Calculated properties

Crystal, Symmetry, System, Theory, Result
tantalum vanadium carbide TaV₅C₄, C2/m, -, r2SCAN meta-GGA, absorption of a small sphere in water (400 to 700 nm) 13 μm²/μm³; absorption of a small sphere in water (700 to 1350 nm) 4.6 μm²/μm³
phenanthrene (C₁₄H₁₀), -, at 4 GPa, r²SCAN+D4, theoretical smallest direct gap 2.649 eV
Sc₂ZnAl₅ intermetallic, Pbam, -, r2SCAN meta-GGA, states at the Fermi level 0.30 per eV per atom
goethite (iron(III) oxide-hydroxide), Pnma, -, r²SCAN+U and HSE06, highest polar longitudinal frequency 3421 cm-1
(112̄0) Mg₂Zn₃Se₄Te surface, R3m, 6.2 Å film, r2SCAN meta-GGA, theoretical smallest direct gap 2.674 eV
SnS, P213, "temperature: 300, bands: hse06, carriers: holes, doping: 19", strained cells' stresses (r²SCAN+rVV10), "longitudinal modulus, as AMSET was given it 52 GPa"
La₈P₃NSe₄, R3̄m, -, r²SCAN+rVV10, interband ε2 (0.5 eV) 26; interband ε2 (0.75 eV) 10; interband ε2 (1 eV) 7.2; interband ε2 (1.25 eV) 3.1; interband ε2 (1.5 eV) 1.8; interband ε2 (2 eV) 0.85
RuRh3, Pmmm, -, HISS, density of states within about 0.2 eV of the Fermi level 0.788 states/eV per atom; mean Fermi velocity 5.931 10⁵ m/s
Ba2V2O5, P4/mmm, -, r²SCAN+U, sunlight absorbed by an opaque piece 83 %; daylight through a 10 nm film 89 %; width of hyperbolic range 0.00 eV; mean interband ε2 from 800 to 2500 nm 4.3
Y₃Mg₃RhIrCu, P6̄, -, r2SCAN meta-GGA, nearest neighbours (Mg–Cu) 2.68 Å; nearest neighbours (Mg–Ir) 2.83 Å; nearest neighbours (Mg–Rh) 2.83 Å; nearest neighbours (Y–Ir) 2.96 Å
HfTa₅Mo₆ intermetallic, Immm, -, r2SCAN meta-GGA, volume 16.9 Å³/atom
Pt7Pd, Fm-3m, -, GFN1-xTB (tight binding), volume 17.1 Å³/atom